Q: What does r2SCAN+U give for orthorhombic NiCoF4 in Cmmm?
A: The lattice vibrational entropy at 50 K is 7.2 J/(mol K), the lattice vibrational entropy at 100 K is 32.4 J/(mol K), the lattice vibrational entropy at 200 K is 88.8 J/(mol K), the lattice vibrational entropy at 298 K is 135.6 J/(mol K), the lattice vibrational entropy at 600 K is 231.0 J/(mol K) and the lattice vibrational entropy at 1000 K is 305.4 J/(mol K).

Q: What does r2SCAN+rVV10 give for BaAg2SnSe4 in I222?
A: The lattice vibrational entropy at 50 K is 78.4 J/(mol K), the lattice vibrational entropy at 100 K is 169.6 J/(mol K), the lattice vibrational entropy at 200 K is 289.6 J/(mol K), the lattice vibrational entropy at 298 K is 365.6 J/(mol K), the lattice vibrational entropy at 600 K is 502.4 J/(mol K) and the lattice vibrational entropy at 1000 K is 604.0 J/(mol K).

Q: What does r2SCAN give for pentlandite-type Co8RhS8?
A: The lattice vibrational entropy at 50 K is 15 J/(mol K), the lattice vibrational entropy at 100 K is 78 J/(mol K), the lattice vibrational entropy at 200 K is 236 J/(mol K), the lattice vibrational entropy at 298 K is 369 J/(mol K), the lattice vibrational entropy at 600 K is 641 J/(mol K) and the lattice vibrational entropy at 1000 K is 852 J/(mol K).

Task: estimate the r2SCAN+rVV10 result for Ta2Se in P4/nmm.
Answer: lattice vibrational entropy at 50 K 10.5 J/(mol K), lattice vibrational entropy at 100 K 36.9 J/(mol K), lattice vibrational entropy at 200 K 79.5 J/(mol K), lattice vibrational entropy at 298 K 107.4 J/(mol K), lattice vibrational entropy at 600 K 158.7 J/(mol K) and lattice vibrational entropy at 1000 K 196.5 J/(mol K)

Q: What does r2SCAN give for double perovskite NaLa2RuO6?
A: The lattice vibrational entropy at 50 K is 17 J/(mol K), the lattice vibrational entropy at 100 K is 60 J/(mol K), the lattice vibrational entropy at 200 K is 149 J/(mol K), the lattice vibrational entropy at 298 K is 222 J/(mol K), the lattice vibrational entropy at 600 K is 377 J/(mol K) and the lattice vibrational entropy at 1000 K is 500 J/(mol K).

Q: What does r2SCAN+rVV10 give for monoclinic MoSbOF9 in P21/c?
A: The lattice vibrational entropy at 50 K is 44 J/(mol K), the lattice vibrational entropy at 100 K is 109 J/(mol K), the lattice vibrational entropy at 200 K is 223 J/(mol K), the lattice vibrational entropy at 298 K is 310 J/(mol K), the lattice vibrational entropy at 600 K is 491 J/(mol K) and the lattice vibrational entropy at 1000 K is 637 J/(mol K).

Task: estimate the r2SCAN result for BaLu2O4 in Pnma.
Answer: lattice vibrational entropy at 50 K 15.4 J/(mol K), lattice vibrational entropy at 100 K 51.8 J/(mol K), lattice vibrational entropy at 200 K 121.1 J/(mol K), lattice vibrational entropy at 298 K 175.7 J/(mol K), lattice vibrational entropy at 600 K 287.0 J/(mol K) and lattice vibrational entropy at 1000 K 373.8 J/(mol K)

Q: What does r2SCAN give for orthorhombic ZrCrSi in Pnma?
A: The lattice vibrational entropy at 50 K is 3.6 J/(mol K), the lattice vibrational entropy at 100 K is 18.9 J/(mol K), the lattice vibrational entropy at 200 K is 51.9 J/(mol K), the lattice vibrational entropy at 298 K is 77.1 J/(mol K), the lattice vibrational entropy at 600 K is 126.3 J/(mol K) and the lattice vibrational entropy at 1000 K is 163.8 J/(mol K).

Task: estimate the r2SCAN result for Dy2O3 in Ia-3.
Answer: lattice vibrational entropy at 50 K 8.5 J/(mol K), lattice vibrational entropy at 100 K 29.5 J/(mol K), lattice vibrational entropy at 200 K 74.0 J/(mol K), lattice vibrational entropy at 298 K 111.0 J/(mol K), lattice vibrational entropy at 600 K 189.0 J/(mol K) and lattice vibrational entropy at 1000 K 250.5 J/(mol K)
As measured, it has a standard entropy of 149.8 J/(mol K) (C-type, 298.15 K).

Q: What does r2SCAN+rVV10 give for monoclinic Tl4SiS4 in Cc?
A: The lattice vibrational entropy at 50 K is 108.9 J/(mol K), the lattice vibrational entropy at 100 K is 202.5 J/(mol K), the lattice vibrational entropy at 200 K is 324.9 J/(mol K), the lattice vibrational entropy at 298 K is 405.0 J/(mol K), the lattice vibrational entropy at 600 K is 555.3 J/(mol K) and the lattice vibrational entropy at 1000 K is 668.7 J/(mol K).

Task: estimate the r2SCAN result for Nd2TiO5 in Pnma.
Answer: lattice vibrational entropy at 50 K 11.2 J/(mol K), lattice vibrational entropy at 100 K 41.6 J/(mol K), lattice vibrational entropy at 200 K 108.0 J/(mol K), lattice vibrational entropy at 298 K 164.8 J/(mol K), lattice vibrational entropy at 600 K 286.4 J/(mol K) and lattice vibrational entropy at 1000 K 384.0 J/(mol K)

Task: estimate the r2SCAN result for ScAlO3 perovskite in Pnma.
Answer: lattice vibrational entropy at 50 K 1.0 J/(mol K), lattice vibrational entropy at 100 K 9.0 J/(mol K), lattice vibrational entropy at 200 K 36.5 J/(mol K), lattice vibrational entropy at 298 K 66.5 J/(mol K), lattice vibrational entropy at 600 K 137.5 J/(mol K) and lattice vibrational entropy at 1000 K 197.0 J/(mol K)

Q: What does r2SCAN give for orthorhombic BaCl2·H2O in Pnma?
A: The lattice vibrational entropy at 50 K is 24.0 J/(mol K), the lattice vibrational entropy at 100 K is 64.2 J/(mol K), the lattice vibrational entropy at 200 K is 126.0 J/(mol K), the lattice vibrational entropy at 298 K is 169.2 J/(mol K), the lattice vibrational entropy at 600 K is 252.6 J/(mol K) and the lattice vibrational entropy at 1000 K is 317.4 J/(mol K).
As measured, it has a standard entropy of 167 J/(mol K) for BaCl2(H2O) (298 K).

Q: What does r2SCAN give for tetragonal EuCuSeF in P4/nmm?
A: The lattice vibrational entropy at 50 K is 23.2 J/(mol K), the lattice vibrational entropy at 100 K is 61.2 J/(mol K), the lattice vibrational entropy at 200 K is 117.2 J/(mol K), the lattice vibrational entropy at 298 K is 154.4 J/(mol K), the lattice vibrational entropy at 600 K is 222.0 J/(mol K) and the lattice vibrational entropy at 1000 K is 272.8 J/(mol K).

Q: What does r2SCAN give for monoclinic Ca2MoO5 in C2?
A: The lattice vibrational entropy at 50 K is 10.4 J/(mol K), the lattice vibrational entropy at 100 K is 39.2 J/(mol K), the lattice vibrational entropy at 200 K is 103.2 J/(mol K), the lattice vibrational entropy at 298 K is 158.4 J/(mol K), the lattice vibrational entropy at 600 K is 278.4 J/(mol K) and the lattice vibrational entropy at 1000 K is 375.2 J/(mol K).

Task: estimate the r2SCAN result for Na2Zn(OH)4 in P21/c.
Answer: lattice vibrational entropy at 50 K 14 J/(mol K), lattice vibrational entropy at 100 K 54 J/(mol K), lattice vibrational entropy at 200 K 132 J/(mol K), lattice vibrational entropy at 298 K 197 J/(mol K), lattice vibrational entropy at 600 K 336 J/(mol K) and lattice vibrational entropy at 1000 K 452 J/(mol K)

Task: estimate the r2SCAN+rVV10 result for orthorhombic CsLaCdTe3 in Cmcm.
Answer: lattice vibrational entropy at 50 K 67.2 J/(mol K), lattice vibrational entropy at 100 K 145.2 J/(mol K), lattice vibrational entropy at 200 K 240.6 J/(mol K), lattice vibrational entropy at 298 K 298.8 J/(mol K), lattice vibrational entropy at 600 K 402.6 J/(mol K) and lattice vibrational entropy at 1000 K 478.8 J/(mol K)

Q: What does r2SCAN+rVV10 give for orthorhombic Sr3SiO in Pnma?
A: The lattice vibrational entropy at 50 K is 22.5 J/(mol K), the lattice vibrational entropy at 100 K is 63.5 J/(mol K), the lattice vibrational entropy at 200 K is 130.0 J/(mol K), the lattice vibrational entropy at 298 K is 175.0 J/(mol K), the lattice vibrational entropy at 600 K is 259.0 J/(mol K) and the lattice vibrational entropy at 1000 K is 322.0 J/(mol K).

Task: estimate the r2SCAN+rVV10 result for monoclinic RbGaS2 in C2/c.
Answer: lattice vibrational entropy at 50 K 20.4 J/(mol K), lattice vibrational entropy at 100 K 53.2 J/(mol K), lattice vibrational entropy at 200 K 103.6 J/(mol K), lattice vibrational entropy at 298 K 138.4 J/(mol K), lattice vibrational entropy at 600 K 205.2 J/(mol K) and lattice vibrational entropy at 1000 K 255.2 J/(mol K)

Task: estimate the r2SCAN result for monoclinic Sn(SO3)2 in P21/c.
Answer: lattice vibrational entropy at 50 K 18.0 J/(mol K), lattice vibrational entropy at 100 K 52.2 J/(mol K), lattice vibrational entropy at 200 K 118.8 J/(mol K), lattice vibrational entropy at 298 K 173.7 J/(mol K), lattice vibrational entropy at 600 K 298.8 J/(mol K) and lattice vibrational entropy at 1000 K 405.0 J/(mol K)

Task: estimate the r2SCAN result for trigonal Sr4Ta2O9 in P-3c1.
Answer: lattice vibrational entropy at 50 K 34 J/(mol K), lattice vibrational entropy at 100 K 105 J/(mol K), lattice vibrational entropy at 200 K 243 J/(mol K), lattice vibrational entropy at 298 K 352 J/(mol K), lattice vibrational entropy at 600 K 584 J/(mol K) and lattice vibrational entropy at 1000 K 768 J/(mol K)

Q: What does r2SCAN give for orthorhombic BiAuO3 in Pbcm?
A: The lattice vibrational entropy at 50 K is 18.5 J/(mol K), the lattice vibrational entropy at 100 K is 47.5 J/(mol K), the lattice vibrational entropy at 200 K is 96.5 J/(mol K), the lattice vibrational entropy at 298 K is 134.0 J/(mol K), the lattice vibrational entropy at 600 K is 212.0 J/(mol K) and the lattice vibrational entropy at 1000 K is 273.5 J/(mol K).

Task: estimate the r2SCAN result for rhombohedral Lu2O3 in R-3c.
Answer: lattice vibrational entropy at 50 K 9.5 J/(mol K), lattice vibrational entropy at 100 K 32.0 J/(mol K), lattice vibrational entropy at 200 K 77.0 J/(mol K), lattice vibrational entropy at 298 K 114.5 J/(mol K), lattice vibrational entropy at 600 K 192.0 J/(mol K) and lattice vibrational entropy at 1000 K 253.5 J/(mol K)
As measured, Lu2O3 (cubic, Ia-3) has a standard entropy of 109.9 J/(mol K) (298.15 K).

Q: What does r2SCAN give for CdSeO4 in Pmn21?
A: The lattice vibrational entropy at 50 K is 17.4 J/(mol K), the lattice vibrational entropy at 100 K is 47.4 J/(mol K), the lattice vibrational entropy at 200 K is 100.2 J/(mol K), the lattice vibrational entropy at 298 K is 141.0 J/(mol K), the lattice vibrational entropy at 600 K is 228.6 J/(mol K) and the lattice vibrational entropy at 1000 K is 300.6 J/(mol K).
In experiments on CdSeO4 (phase not stated), the standard entropy is 164.4 J/(mol K) (single crystal, 298 K).